Calculated properties

r²SCAN gives SrMnCu2As2 (space group P4/nmm, No. 129) a magnetic moment per formula unit of 0.00 μB.
HSE06 predicts that Al2SiS (space group I-42d, No. 122) has a net magnetic moment per formula unit of 0.00 μB.
rVV10 predicts that U4ReOsAl6 (space group P-3m1, No. 164) (remark: another spin order may be lower) has a total magnetic moment of 9.48 μB/formula unit.
r2SCAN+U gives Cu8CoAl15O32 (space group C2/m, No. 12) a magnetic moment per formula unit of 0.00 μB.
r2SCAN+rVV10 gives Sr3Sc2O5Te (space group P4/mmm, No. 123) a total spin moment of 0.00 μB per formula unit.
PBEsol gives CoCu (space group P-6m2, No. 187) (remark: doubtful) a net moment of 1.68 μB/formula unit.
r2SCAN+rVV10 gives Mg2Al2Se5 (space group P-3m1, No. 164) a magnetic moment per formula unit of 0.00 μB.
HSE06 predicts that BaCaMo2O8 (space group C2/c, No. 15) has a total spin moment of 0.00 μB per formula unit.
r²SCAN gives TlCuSnS3 (space group Cmcm, No. 63) a total spin moment of 0.00 μB per formula unit.
r²SCAN gives NaCuNb2S4 (space group R-3m, No. 166) a magnetic moment of 0.00 μB per formula unit.
r2SCAN+rVV10 gives GaOCl (space group Pca2_1, No. 29) a net moment of 0.00 μB/formula unit.
r²SCAN predicts that Hg2XeF6 (space group Cmce) has a magnetic moment per formula unit of 0.00 μB.
r2SCAN+rVV10 predicts that BaCdSe2 (space group Pnma, No. 62) has a net moment of 0.00 μB per formula unit.
PBE gives CoAu3AgCd3 (space group P4mm, No. 99) (remark: another spin order may be lower) a net moment of 1.42 μB per formula unit.
PBEsol predicts that TiV3Co8 (space group P-4m2, No. 115) (remark: another spin order may be lower) has a magnetic moment per formula unit of 4.11 μB.
r2SCAN+rVV10 predicts that Ca11Cu4In9 (space group Cmmm) has a total spin moment of 0.00 μB/formula unit.
r²SCAN predicts that Mg2Ni9Zn2Ga6 (space group R-3m, No. 166) has a total spin moment of 0.00 μB/formula unit.
vdW-DF2 predicts that Np3Te4 (space group I-43d, No. 220) has a net magnetic moment of 13.00 μB/formula unit.
r2SCAN+rVV10 predicts that MgAl8O12(NO3)2 (space group P-3) has a total spin moment of 0.00 μB/formula unit.
PBEsol predicts that Sr2RuNbO6 (space group P4/mmm, No. 123) has a net moment of 1.10 μB per formula unit.
r²SCAN gives NiAs-type CoSe a net moment of 1.41 μB per formula unit.
r²SCAN gives KNi4Be2As2 (space group I4/mmm) a magnetic moment of 0.00 μB per formula unit.
rev-vdW-DF2 predicts that KCdInSb2 (space group Pnma, No. 62) has a magnetic moment of 0.00 μB per formula unit.
r²SCAN predicts that Sr13La6O19 (space group R-3, No. 148) has a net magnetic moment of 0.00 μB per formula unit.